Within r²SCAN, B$_{4}$P$_{4}$N$_{4}$Se$_{3}$ (Cm) is found to have a density of 2.31 g/cm³ and a cohesive energy of 5.09 eV/atom.

Within r²SCAN, Zn$_{2}$In(BO$_{3}$)Cl$_{2}$ (R32) is found to have a density of 3.29 g/cm³, an energy above competing phases of 5 meV/atom and a cohesive energy of 4.25 eV/atom.

Within r²SCAN, ScZnGa2 (P4/mmm) is found to have a density of 6.29 g/cm³, an energy above competing phases of 0 meV/atom, a cohesive energy of 3.30 eV/atom and a states at Fermi level of 0.27 per eV per atom.

CuBeP (F-43m) was studied in r²SCAN, where its density equals 4.56 g/cm³, its energy above competing phases equals 78 meV/atom and its cohesive energy equals 3.85 eV/atom.

WC-type ZrS (P-6m2) was studied in r²SCAN, where its density equals 5.72 g/cm³, its energy above competing phases equals -196 meV/atom, its cohesive energy equals 6.18 eV/atom and its states at Fermi level equals 0.07 per eV per atom.

Within PBE, Co$_{4}$Be$_{3}$B (Im-3m) is found to have a density of 6.83 g/cm³, an energy above competing phases of 11 meV/atom, a cohesive energy of 5.00 eV/atom and a states at Fermi level of 0.92 per eV per atom.

Within r2SCAN+U, wurtzite manganese monoxide is found to have a density of 4.43 g/cm³. Measurements on MnO (manganosite, Fm-3m) find a density of 5.365 g/cm³ (from cell volume).

Within r²SCAN, Ba$_{3}$Nb$_{2}$O$_{8}$ (C2/m) is found to have a density of 5.73 g/cm³ and a cohesive energy of 6.28 eV/atom.

Within PBEsol, HfZrV2Si2Ge2 (Pmm2) (2 + 2 superlattice) is found to have a density of 7.489 g/cm³, a mean distance to the nearest neighbour of 2.624 Å, a lattice constant a of 3.989 Å, a lattice constant b of 13.41 Å, a lattice constant c of 4.750 Å and a mean distance from Zr to its 10 nearest neighbours of 2.822 Å.

Hf2IrSi (Amm2) was studied in rev-vdW-DF2, where its density equals 13.38 g/cm³ and its states at Fermi level equals 0.576 per eV per atom.

Sn$_{2}$(BF$_{4}$)ClF$_{2}$ (C2/m) was studied in r2SCAN+rVV10, where its density equals 4.11 g/cm³, its energy above competing phases equals 31 meV/atom and its cohesive energy equals 4.49 eV/atom.

TiSeCl (P2$_{1}$/m) was studied in r2SCAN+rVV10, where its density equals 4.10 g/cm³, its energy above competing phases equals 42 meV/atom, its cohesive energy equals 4.59 eV/atom and its states at Fermi level equals 0.26 per eV per atom.

Within r²SCAN, ThMn$_{2}$B$_{2}$ (I4/mmm) is found to have a density of 8.85 g/cm³, a cohesive energy of 5.26 eV/atom and a states at Fermi level of 0.553 per eV per atom.

LiScGe$_{2}$O$_{6}$ (R3) was studied in r²SCAN, where its density equals 4.87 g/cm³, its energy above competing phases equals 17 meV/atom and its cohesive energy equals 5.46 eV/atom.

RbICl (I4/mmm) was studied in PBE, where its density equals 2.45 g/cm³ and its cohesive energy equals 2.46 eV/atom.

zinc metaborate (P2$_{1}$/c) was studied in r²SCAN, where its density equals 4.24 g/cm³ and its cohesive energy equals 5.91 eV/atom. Measurements on ZnB2O4 (phase not stated) find a density of 4.2 g/cm³ (single crystal).